Calculated properties

Task: estimate the r2SCAN meta-GGA result for Ag1 Cr1 Ge1 Se3 (space group Cmcm).
Answer: elastic constant C11 93.6 GPa, elastic constant C12 26.6 GPa, elastic constant C13 29.4 GPa, elastic constant C22 44.3 GPa, elastic constant C23 46.5 GPa and elastic constant C33 154 GPa